The Mössbauer hyperfine parameters of 197Au in cubic Ba2RhAuZn6 (space group Fm-3m, no. 225) was studied in r²SCAN, where its quadrupole splitting (Au) equals 0.00 mm/s. The Mössbauer hyperfine parameters of 197Au in cubic Sc2PdAu (space group Fm-3m, no. 225) was studied in r²SCAN, where its quadrupole splitting (Au) equals 0.00 mm/s. The Mössbauer hyperfine parameters of 197Au in cubic Mg2RhAu (space group Fm-3m, no. 225) was studied in r²SCAN, where its quadrupole splitting (Au) equals 0.00 mm/s. The Mössbauer hyperfine parameters of 197Au in cubic YAu2Bi (space group Fm-3m, no. 225) was studied in r²SCAN, where its quadrupole splitting (Au) equals 0.00 mm/s. The Mössbauer hyperfine parameters of 197Au in cubic ScHfPdAu (space group F-43m, no. 216) was studied in r²SCAN, where its quadrupole splitting (Au) equals 0.00 mm/s.